Computed values

MgCdZn2Se4 (space group P3m1) by PBEsol → lowest Γ-point phonon frequency excluding acoustic modes (imaginary reported as negative) 32.32 cm⁻¹
Na2ThAs2 (space group P-3m1) by r2SCAN+rVV10 → electron effective mass in the ab plane 0.62 m₀, me*[001] 1.1 m₀
KAgCl2 (potassium dichloroargentate(I)) (space group R-3m) by PET-OMat-S (machine-learned potential) → ΔEf -1.3 eV per atom
film of PbSe(100) on CaSO4(010) by r2SCAN+rVV10 with HSE06 band edges → hole barrier from the film into the substrate 3.98 eV